DFT results

CdZn4S4Se [#160]
functional: PET-OMAD-S (machine-learned potential)
unit cell volume (hexagonal axes): 624.8 Å³
number of formula units Z: 3